We ran r2SCAN with HSE06 band edges on the point defect Li_Ca in Ba₂CaUO₆ (space group C2/m) (in the growth that favours it most) and found that its formation energy with Fermi level in mid gap is 0.33 eV. We ran r²SCAN on the Ti 2p core level of Ti6O (space group P-31m) (reference: titanium, in space group 194) and found that its binding energy from the Fermi level is 453.81 eV, its binding energy shift is 0.01 eV, its initial state part of the shift is -0.02 eV and its screening part of the shift is 0.03 eV. We ran r²SCAN on Eu3Pt7B2 (space group R-3m) and found that its shear modulus is 68.0 GPa, its Young's modulus is 178 GPa, its Poisson ratio is 0.31, its density is 15 g/cm³, its hydrostatic bulk modulus is 153 GPa and its universal anisotropy index is 0.29. When Zn₂InO₂(PO₄) (space group C2/c) is calculated with r²SCAN, the nearest neighbours (P–O) is 1.53 Å, the nearest neighbours (Zn–O) is 1.95 Å and the nearest neighbours (In–O) is 2.10 Å. We ran r²SCAN on BaPd₄O₈ (space group R-3m) and found that its electron mass (in the ab plane) is 4.5 m_e and its electron mass (along c) is 25 m_e. We ran r2SCAN+rVV10 on zirconium disulphide (space group R-3m) (at 300 K) and found that its frequency below which heat is carried (50%) is 51 cm-1 and its frequency below which heat is carried (90%) is 149 cm-1. We ran r²SCAN on ZnCd₅Se₂Te₄ (space group P3m1) and found that its volume is 32.0 Å³ per atom. We ran HSE on a Gd₂OS₂(010) slab (space group P2₁/c) (10.4 Å film) and found that its calculated band gap is 3.00 eV. We ran r2SCAN+rVV10 on Sr₃Pt (space group Cmcm) and found that its layer spacing in the crystal is 7.02 Å and its shortest contact between layers is 4.34 Å. When LaZrN₂ (space group R-3m) (on the lattice of YZrN2) is calculated with GGA-PBEsol, the resistivity times mean free path, ρλ (in the basal plane) is 13.46 10⁻¹⁶ Ω m² and the resistivity times mean free path, ρλ (along c) is 10.80 10⁻¹⁶ Ω m². We ran PBEsol+DMFT on the (010) surface of Hf2NiP (space group P21/m) (5.3 Å film) and found that its largest lasting moment of a d shell in the paramagnet is 0.089 μB, its largest instantaneous moment of a d shell is 1.064 μB and its mass enhancement of the quasiparticles is 1.070. We ran r2SCAN+rVV10 on K6MgTe4 (space group P63mc) and found that its nearest neighbours (Mg–Te) is 2.82 Å and its nearest neighbours (K–Te) is 3.41 Å. We ran r²SCAN on dilute-limit Ir incorporation in Ni₃Rh₃S₈ (space group R-3m) (remark: it replaces Rh) and found that its heat of solution at saturation is 0.02 eV and its change of volume is 0.8 Å³ per solute atom. When La6Sb2Te3S (space group C2/m) is calculated with r2SCAN+rVV10, the electrons per atom (filled shells, S 3p) is 4.5 and the band centre from the Fermi level (filled shells, S 3p) is -4.69 eV. We ran r²SCAN on a Li₂SO₄·H₂O(001) slab (space group P2₁) and found that its surface ionization energy is 7.32 eV. We ran r2SCAN+rVV10 with HSE06 band edges on Eu on La's site in LaPS4 (space group I41/acd) (site 8b at 0 0.25 0.12) and found that its zero phonon line (hole capture at charge -1) is 1.77 eV, its relaxation energy (hole capture at charge -1) is 0.25 eV, its mean phonon energy (hole capture at charge -1) is 37 meV, its lower bound on the Huang Rhys factor (hole capture at charge -1) is 6.7, its classical barrier to nonradiative capture (hole capture at charge -1) is 2.32 eV and its emission peak if radiative (hole capture at charge -1) is 1.52 eV. When electrons in OsSbTe (space group P21/c) is calculated with r2SCAN + SOC (remark: The undoped crystal's own electrons and holes change the coefficient by 10 μV/K or more up to 10¹⁹ per cm³ at 900 K, and the second set's often at heavier doping and lower temperature too. Those values hang on the gap, and on giving electrons and holes the same relaxation time. r2SCAN usually makes a gap too narrow. HSE06 gives these bands a gap of 1.34 eV), the highest power factor over relaxation time (300 K) is 6.8 ×10¹⁰ W/(m K² s), the highest power factor over relaxation time (600 K) is 21 ×10¹⁰ W/(m K² s) and the highest power factor over relaxation time (900 K) is 33 ×10¹⁰ W/(m K² s). We ran GGA-PBEsol on CaPt₂Ge₂ (space group I4/mmm) and found that its resistivity times mean free path, ρλ (along c) is 13.72 10⁻¹⁶ Ω m². When PtSeS (space group P3m1) is calculated with HSE, the calculated least direct gap is 1.17 eV, the calculated band gap with spin-orbit coupling is 0.59 eV and the calculated least direct gap with spin-orbit coupling is 1.20 eV. We ran revPBE0 on ZnBi₂SnO₆ (space group R3) and found that its calculated smallest direct gap is 5.243 eV. We ran r²SCAN on La₂Pt₈Ge (space group Amm2) and found that its states at the Fermi level is 0.44 per eV per atom. When TiNb5 (space group C2/m) is calculated with HSE, the lowest optical phonon at the zone centre (negative if imaginary) is 109.2 cm⁻¹. We ran r²SCAN on kesterite copper zinc silicon selenide and found that its rms displacement at 298 K (Se, c) is 0.095 Å and its rms displacement at 298 K (Se, perpendicular to c) is 0.094 Å. When anticotunnite sodium monosulfide is calculated with r²SCAN, the elastic constant (C11) is 54.8 GPa, the elastic constant (C12) is 14.6 GPa, the elastic constant (C13) is 17.6 GPa, the elastic constant (C22) is 56.2 GPa, the elastic constant (C23) is 21.1 GPa and the elastic constant (C33) is 63.6 GPa. When the Ag(100)/monolayer HfSe₂ contact is calculated with r2SCAN+rVV10, the unrelaxed work of separation is 0.750 J/m², the spacing is 2.592 Å and the work function of the contact is 4.326 eV. We ran LDA on TiNb₃C₂N₂ (space group R3m) and found that its density of states within about 0.4 eV of the Fermi level is 0.331 states/eV per atom. When Ag2FeSiS4 (space group Pc) is calculated with r2SCAN and HSE06, the largest shear thickness coupling k2 is 3.7 %, the largest clamped film e31f is 0.40 C/m² and the largest harvesting figure is 2.2 GPa. When CaH₂P₄O₁₂ (space group P2₁/c) (at 300 K) is calculated with r²SCAN, the cubic forces at classical thermal displacements percent of harmonic is 14. When I-42d AgInS2(101) on I-42d AgAlSe2(101) is calculated with r2SCAN+rVV10 (remark: not checked against measurements), the valence offset (film less substrate) is -0.01 eV and the conduction offset (film less substrate) is -0.99 eV. When CsClF₆ (space group R-3m) is calculated with HSE06+BSE, the binding energy of the lowest direct exciton is 2.969 eV, the energy of the lowest bright exciton is 2.455 eV and the onset of strong absorption (10 per μm) is 2.372 eV. When TlIn₃S₅ (space group C2/m) (at 300 K) is calculated with r²SCAN, the frequency below which heat is carried in 100 nm grains (50%) is 61 cm-1 and the frequency below which heat is carried in 100 nm grains (90%) is 202 cm-1. We ran r²SCAN on Na₂Pd₆P (space group Fm-3m) and found that its absorption of a small sphere in water (400 to 700 nm) is 22 μm²/μm³ and its absorption of a small sphere in water (700 to 1350 nm) is 6.0 μm²/μm³.